formula, symmetry, case, functional, result, expt.
monoclinic BaFe(PO4)F2, "P21/c, monoclinic", -, r²SCAN+U, rigidity modulus 44.0 GPa; Young's modulus (Y) 113 GPa; Poisson's coefficient ν 0.28; theoretical density 4.60 g/cm3; bulk modulus B 83.3 GPa; universal anisotropy index (5G_V/GR + KV/KR − 6) 0.50, -
monoclinic Fr2Pb3O6, "C2/m, monoclinic", -, r²SCAN shifted to the HSE06 gap, theoretical energy difference ΔE (absorption onset minus band gap) 0.29 eV; direct absorption edge (α = 10 μm⁻¹) 2.16 eV; 589 nm absorption coefficient due to k-conserving transitions 0.00 per μm; ideal solar conversion efficiency of a 0.5 micron thick PV cell without phonon-assisted absorption 14.0 %, -
cubic VCrRuAl, "F-43m, cubic", -, r²SCAN + SOC, μ₀M_spin 0.43 T, -
scheelite-type LiBiF4, -, -, PBE0, E_f -2.68 eV atom⁻¹, -
rhombohedral BaLa2Ni, "R3m, rhombohedral", -, r2SCAN, magnetic moment 0.05 μ_B/atom, -
rhombohedral Mn2ZrSnO6, "R3, rhombohedral", -, HSE06, maximum absolute local magnetic moment on Mn (atomic-sphere integration) 4.19 μ_B, -
monoclinic Sr3Ag4Au2, "C2/m, monoclinic", -, r2SCAN, V/N 26.0 A^3/atom, -
stannite Cu2ZnGeTe4, -, +0.75% [100] uniaxial strain, PBEsol, wavenumber of the lowest-lying optical phonon at the Brillouin zone centre (negative if imaginary) 51.30 cm⁻¹, -
NbRuB, Pmma, "neutral Nb vacancy, site 4i at 0.04 0 0.78, Nb-rich", r2SCAN, formation energy 3.07 eV, -
trigonal AcNiSbH, "P3m1, trigonal", -, r2SCAN, E_f -0.84 eV atom⁻¹, -
pyrite-type ruthenium oxide, -, -, PBEsol+DMFT, largest paramagnetic-state d-shell local moment at long times 0.528 μ_B; largest instantaneous d-shell moment m_inst 1.678 μ_B, -
C19H31ClN2O, P1, -, r²SCAN + SOC, Eg (r2SCAN+SOC) 4.63 eV, -
rhombohedral Hf3Ti4TaN8, "R-3m, rhombohedral", -, r2SCAN, V/N 10.5 A^3/atom, -
triclinic Tl3Fe2I8, "P1, triclinic", -, r²SCAN+U+rVV10, theoretical Eg (direct) 1.09 eV; theoretical SOC-corrected band gap 1.03 eV, -
hexagonal Zr3Ni2PtAl3, "P-62m, hexagonal", -, r2SCAN, bulk modulus B 151 GPa, -
cubic aluminium phosphide, -, temperature: 300, Boltzmann equation in r²SCAN+rVV10, "average lattice thermal conductivity at 300 K (r2SCAN+rVV10) 105.7 W/m-K; smallest principal value of the lattice thermal conductivity tensor at 300 K from the Boltzmann transport equation with r²SCAN 105.66 W/m-K; lattice thermal conductivity anisotropy ratio κ_max/κ_min at 300 K (BTE, r2SCAN) 1.00; mean phonon Γ/ω at 300 K (r2SCAN BTE) 0.30 %; wave-like tunneling fraction of the lattice thermal conductivity at 300 K from the Boltzmann transport equation with r2SCAN 0.00 %", "thermal conductivity 92 W/(m K) (sphalerite, 300 K)"